First-principles data

- AgSeTl (P4/nmm, #129): DFT-r2SCAN volume of the unit cell (6 atoms) 155.2 Å³
- LaPtSi3 (Fmm2, #42): PET-OMat-S (machine-learned potential) volume of the unit cell 369.3 Å³, number of formula units Z 4, volume per atom 18.47 Å³
- B2 NiAl (Pm-3m): r2SCAN+rVV10 volume of the unit cell (2 atoms) 23.31 Å³
- BaCaCo2O5 (P4/nbm, #125): r2SCAN+U+rVV10 volume of the unit cell (Z = 2) 226.1 Å³
- NbO8Sc2Ta (P2, #3): MACE-MPA-0 (machine-learned potential) volume of the unit cell 144.2 Å³, number of formula units Z 1
- AgCuAu2Sn2 (Cmcm): PET-OMat-S (machine-learned potential) volume of the unit cell 477.6 Å³, number of formula units Z 4
- AgF4Rh (Cmmm, #65): vdW-DF3-opt1 volume of the unit cell 173.6 Å³, number of formula units Z 2
- GaInNSb (Pmm2, #25): DFT-PBEsol volume of the unit cell (Z = 1) 83.05 Å³
- Sc4SiZn3 (R-3m, #166): DFT-PBEsol volume of the unit cell (hexagonal axes, Z = 3) 423.2 Å³, volume per atom 17.63 Å³
- CrPt (Pmma, #51): SevenNet-l3i5 (machine-learned potential) volume of the unit cell 55.28 Å³, number of atoms in the cell 4
- CCaFeP (P4/nmm, #129): PET-OMat-S (machine-learned potential) volume of the unit cell (8 atoms) 115.9 Å³
- MoNb4W3 (Pmmm, #47): DFT-r2SCAN volume of the unit cell 134.2 Å³, number of formula units Z 1
- GaMgNiO4 (Imma, #74): DFT-PBEsol volume of the unit cell (Z = 4) 275.5 Å³
- Co3MoNi3 (P2_1/m, #11): DFT-r2SCAN volume of the unit cell (Z = 4) 314.2 Å³, volume per atom 11.22 Å³
- NaLiNi2O4 (P-1): WC (remark: doubtful) volume of the unit cell 72.48 Å³, number of formula units Z 1
- CuInSn (P4/nmm, #129): BEEF-vdW volume of the unit cell 139.0 Å³, number of formula units Z 2